DFT results

According to DFT-r2SCAN, monoclinic CuO (No. 12) has a unit-cell volume (8 atoms) of 78.56 Å³.
According to DFT-PBEsol, YRuPt (Imma) has a unit-cell volume of 212.3 Å³, a number of atoms in the cell of 12 and a volume per atom of 17.69 Å³.
At the DFT-HSE06 level, triclinic Cu<sub>3</sub>TaNbO<sub>8</sub> (No. 1) (remark: not the ground state) shows a unit-cell volume (Z = 1) of 151.4 Å³ and a volume per atom of 11.64 Å³.
According to HSE06+D3(BJ), monoclinic TaHf<sub>2</sub>S<sub>4</sub>Se<sub>2</sub> (No. 8) has a unit-cell volume (Z = 2) of 375.8 Å³ and a volume per atom of 20.88 Å³.
According to DFT-r2SCAN, tetragonal MgHgGe<sub>2</sub>P<sub>4</sub> (No. 82) has a unit-cell volume (16 atoms) of 354.9 Å³.
According to DFT-r2SCAN, tetragonal Sc<sub>3</sub>AuIn<sub>2</sub> (No. 123) has a unit-cell volume of 128.8 Å³ and a number of atoms in the cell of 6.
At the PBE+D3(BJ) level, 3R-MoSSe (R3m) shows a unit-cell volume (hexagonal axes) of 165.5 Å³ and a number of formula units Z of 3.
According to DFT-r2SCAN, Ce5N4F (C2/m) has a unit-cell volume (20 atoms) of 331.6 Å³.
At the PET-OMat-S (machine-learned potential) level, LaCe7 (Fm-3m) shows a unit-cell volume (32 atoms) of 875.1 Å³.
At the DFT-r2SCAN level, ZnHg3Te4 (R3m) shows a unit-cell volume (hexagonal axes) of 809.2 Å³ and a number of atoms in the cell of 24.
According to r2SCAN+rVV10, orthorhombic Cs<sub>2</sub>HfS<sub>3</sub> (No. 63) has a unit-cell volume of 786.0 Å³, a number of atoms in the cell of 24 and a volume per atom of 32.75 Å³.
At the DFT-PBEsol level, tetragonal Au<sub>2</sub>CuIn (No. 139) shows a unit-cell volume (Z = 2) of 132.7 Å³ and a volume per atom of 16.58 Å³.